AuPt₃Y₂Ge₄ (P4̄m2) was studied in r²SCAN, where its DOS(E_F) (with SOC) equals 0.43 per eV per atom.
Co₂Te (Cmcm) was studied in r2SCAN+rVV10, where its DOS(E_F) (with SOC) equals 0.63 per eV per atom.
Within r²SCAN, HfZrRhCu (F-43m) is found to have a DOS(E_F) (with SOC) of 0.78 per eV per atom and an atomisation energy per atom including spin-orbit effects of 5.66 eV/atom.
Within r²SCAN, YbRhO3 (Cmcm) is found to have a DOS(E_F) (with SOC) of 0.59 per eV per atom.
Within r²SCAN, MoPt12In3 (P4/mmm) is found to have a DOS(E_F) (with SOC) of 0.50 per eV per atom.
Within r2SCAN+rVV10, SnCaSr₂O (P4/mmm) is found to have a DOS(E_F) (with SOC) of 0.007 per eV per atom.
Within r²SCAN, Ir₅TiMg₂B₂ (P4/mbm) is found to have a DOS(E_F) (with SOC) of 0.19 per eV per atom and an atomisation energy per atom including spin-orbit effects of 5.88 eV/atom.
Au₄GeBi₂ (P2₁/m) was studied in r²SCAN, where its DOS(E_F) (with SOC) equals 0.38 per eV per atom.